{"compound": "TiRuAl2", "space_group": "F-43m", "system": "at 4 GPa", "method": "HSE06", "lowest optical-branch frequency at the BZ center (negative for an imaginary mode) [cm-1]": 205.9}
{"compound": "tetragonal Co2Si2Ti", "space_group": "I4/mmm, #139", "method": "PET-OMat-S (machine-learned potential)", "lowest optical-branch frequency at the BZ center (negative for an imaginary mode) [cm-1]": 156.0}
{"compound": "triclinic HfO6Pb2Zr", "space_group": "P1, #1", "system": "at 6 GPa", "method": "PET-OMat-S (machine-learned potential)", "lowest optical-branch frequency at the BZ center (negative for an imaginary mode) [cm-1]": 31.18}
{"compound": "tetragonal LaS2Sc", "space_group": "P4/mmm, #123", "method": "HISS", "lowest optical-branch frequency at the BZ center (negative for an imaginary mode) [cm-1]": 103.4}
{"compound": "rhombohedral AlAs3Ga4P2", "space_group": "R3m, #160", "method": "SevenNet-l3i5 (machine-learned potential)", "lowest optical-branch frequency at the BZ center (negative for an imaginary mode) [cm-1]": 43.68}
{"compound": "cubic Cs3S4Ta", "space_group": "I-43m, #217", "method": "LDA", "lowest optical-branch frequency at the BZ center (negative for an imaginary mode) [cm-1]": 33.77}
{"compound": "monoclinic BiIS", "space_group": "C2/m, #12", "method": "PET-OMAD-S+D3(BJ) (machine-learned potential)", "lowest optical-branch frequency at the BZ center (negative for an imaginary mode) [cm-1]": 39.16}
{"compound": "monoclinic C8H4N2Se2", "space_group": "P21/c, #14", "system": "at 1.5 GPa", "method": "rVV10", "lowest optical-branch frequency at the BZ center (negative for an imaginary mode) [cm-1]": 40.02}
{"compound": "Ga4AlPAs4", "space_group": "R3m", "system": "-1.5% biaxial strain in the (0001) plane", "method": "r²SCAN", "lowest optical-branch frequency at the BZ center (negative for an imaginary mode) [cm-1]": 48.13}
{"compound": "tetragonal F4O2Rb2Se", "space_group": "I4/m, #87", "system": "on the lattice of Rb2TeO2F4", "method": "PBEsol", "lowest optical-branch frequency at the BZ center (negative for an imaginary mode) [cm-1]": 51.78, "mean electronic dielectric constant ε_∞": 2.125, "long-wavelength refractive index n_∞ averaged over polarisation directions": 1.458, "signed birefringence (n_ε − n_ω)": 0.033}
{"compound": "cubic MoNb6Sn", "space_group": "Pm-3, #200", "method": "PET-MAD-S 1.6 (machine-learned potential)", "lowest optical-branch frequency at the BZ center (negative for an imaginary mode) [cm-1]": 103.0}
{"compound": "tetragonal Co4Ga3Ge", "space_group": "P4/mmm, #123", "method": "PET-OMat-S (machine-learned potential)", "lowest optical-branch frequency at the BZ center (negative for an imaginary mode) [cm-1]": 72.89}
{"compound": "monoclinic NaRbS2Zn", "space_group": "C2/c, #15", "system": "+5.4% shear strain between [010] and [100]", "method": "PBEsol", "lowest optical-branch frequency at the BZ center (negative for an imaginary mode) [cm-1]": 41.57, "mean electronic dielectric constant ε_∞": 4.124, "long-wavelength refractive index n_∞ averaged over polarisation directions": 2.031}
{"compound": "WNi3Zn2", "space_group": "P4/mmm", "method": "HSE06", "lowest optical-branch frequency at the BZ center (negative for an imaginary mode) [cm-1]": 92.09}
{"compound": "tetragonal CoMn2Zn", "space_group": "P4mm, #99", "system": "at 10 GPa", "method": "HSE06", "remark": "doubtful", "lowest optical-branch frequency at the BZ center (negative for an imaginary mode) [cm-1]": 168.8}
{"compound": "triclinic Hg4Mg2S3Se3", "space_group": "P1, #1", "method": "PBEsol", "lowest optical-branch frequency at the BZ center (negative for an imaginary mode) [cm-1]": 24.27}